orthorhombic Ba2TeSe3 (Immm, no. 71), positive charge carriers (holes) by r2SCAN+SOC (remark: The undoped crystal's own electrons and holes change the coefficient by 10 μV/K or more up to 10²¹ per cm³ at 300 K, up to 10²¹ at 600 K and up to 10²¹ at 900 K, and the second set's often at heavier doping and lower temperature too. Those values, of which some even have their sign reversed, hang on the overlap, and on giving electrons and holes the same relaxation time. r2SCAN can close a real gap. HSE06 gives these bands no gap) => Seebeck coefficient S at T = 900 K and doping concentration 1e+18 cm⁻³ -3 μV/K, Seebeck coefficient S at T = 900 K and doping concentration 1e+20 cm⁻³ -4 μV/K, Seebeck coefficient S at T = 900 K and doping concentration 1e+21 cm⁻³ -17 μV/K
triclinic Y4Zr3O12 (P-1, no. 2) by r²SCAN => root mean square displacement (RMSD) of Y along the crystallographic a axis at 298 K 0.065 Å, u_rms(Y) along b at 298 K 0.060 Å, rms thermal displacement of Y atoms parallel to c at 298 K 0.063 Å, root mean square displacement (RMSD) of Zr along the crystallographic a axis at 298 K 0.057 Å, u_rms(Zr) along b at 298 K 0.058 Å, rms thermal displacement of Zr atoms parallel to c at 298 K 0.066 Å
monoclinic FeNi4Cu2 (C2/m, no. 12) by PBEsol => volume 10.7 Å³/atom
LiTaIrAl (F-43m) by r²SCAN => formation energy relative to the convex hull 0.0 meV atom⁻¹, E_coh 5.81 eV per atom, D_calc 11.75 g/cc, SOC-corrected formation energy -0.757 eV per atom
tetragonal tritin tetroxide (P42/mbc, no. 135), C substitutional on O, site multiplicity 8, Wyckoff letter h, frac. coords 0.1 0.62 0 by r2SCAN with HSE06 band edges (remark: further charges may be stable) => (−1/−2) charge transition level above the VBM 1.41 eV, (−1/−2) charge transition level below the CBM 0.95 eV
monoclinic C6H6BrClKNO3S (P21/c, no. 14) by HSE06 => calculated Eg (monolayer) 4.41 eV
orthorhombic BaZn2Sb2 (Pnma, no. 62) by HSE06+D3 => calculated energy gap 0.32 eV
Ta on AlSb(001) by r²SCAN => interfacial energy per unit area (γ_int) 0.935 J/m2
amorphous Co0.36Fe0.36B0.192Si0.048Nb0.04 by r²SCAN (remark: a learned potential made the glass) => harmonic specific heat at 500 K 0.487 kJ/(kg K), harmonic specific heat at 600 K 0.495 kJ/(kg K)
Ga2Ge2O7 (P21/c), holes by r2SCAN+SOC => Seebeck coefficient S at T = 300 K and doping concentration 1e+18 cm⁻³ 780 μV/K, Seebeck coefficient S at T = 300 K and doping concentration 1e+19 cm⁻³ 582 μV/K, Seebeck coefficient S at T = 300 K and doping concentration 1e+20 cm⁻³ 384 μV/K, Seebeck coefficient S at T = 300 K and doping concentration 1e+21 cm⁻³ 191 μV/K
monoclinic Rb3Y2US6 (C2/m, no. 12) by r2SCAN+rVV10 => formation energy relative to the convex hull 4 meV atom⁻¹, E_coh 5.00 eV per atom, D_calc 4.33 g/cc, SOC-corrected formation energy -2.025 eV per atom
monoclinic ZnIn2Ga6 (P2/m, no. 10) by r²SCAN => bandwidth of hyperbolic dispersion 0.00 eV, average interband ε₂ between 800 and 2500 nm 90
TaN (10-10) (P-6m2) on fcc Pt (111) by r2SCAN+rVV10 => ideal work of separation (W_sep) 2.36 J/m2, shortest distance across the interface 2.06 Å, interfacial contact potential -0.283 eV
η-Mo6Co6C by r²SCAN => Mo 4d partial density of states at the Fermi level per eV per Mo atom 0.59, Co 3d partial density of states at the Fermi level per eV per Co atom 0.82, C 2p partial density of states at the Fermi level per eV per C atom 0.071
LaOs2 (P63/mmc) by r2SCANh => magnetization M 0.11 μB per atom
Nd2NiO4 (Cmce) by r2SCAN+U => Bader volume averaged over Nd sites 16.4 Å³, Bader volume averaged over Ni sites 8.0 Å³, Bader volume averaged over O sites 12.8 Å³
monoclinic hafnium(IV) nitride (C2/m, no. 12), CB electrons by HSE06+SOC => Seebeck coefficient S at T = 300 K and doping concentration 1e+18 cm⁻³ -501 μV/K, Seebeck coefficient S at T = 300 K and doping concentration 1e+19 cm⁻³ -305 μV/K, Seebeck coefficient S at T = 300 K and doping concentration 1e+20 cm⁻³ -126 μV/K, Seebeck coefficient S at T = 300 K and doping concentration 1e+21 cm⁻³ -26 μV/K
monoclinic Mo4W5 (C2/m, no. 12) by LDA (VWN) => calculated energy gap 0.00 eV
rhombohedral Li4Ho3YS8 (R-3m, no. 166) by r²SCAN => shortest Ho–S distance 2.72 Å, shortest Li–S distance 2.72 Å, shortest Y–S distance 2.73 Å
monoclinic Ni2TeSe (Cm, no. 8) by r²SCAN => product of resistivity and electron mean free path along the least favourable axis 49.3 ×10⁻¹⁶ Ω m²
rhombohedral CdAlBiS (R3m, no. 160) by PBEsol => volume 28.2 Å³/atom
Ga11Ti2V11O48 (P1) by r²SCAN => compression modulus 173 GPa
tetragonal NpAgSb2 (P4/nmm, no. 129) by r²SCAN => product of resistivity and electron mean free path along the least favourable axis 448 ×10⁻¹⁶ Ω m²
monoclinic TeSe2O6 (P21/c, no. 14) by r²SCAN (remark: has imaginary modes) => high-frequency dielectric constant 4.75, n 2.18, optical anisotropy Δn 0.275, below-gap reflectance 0.137, electronic dipole polarizability 19.6 Å³ per formula unit, highest polar longitudinal optical phonon frequency 809 cm-1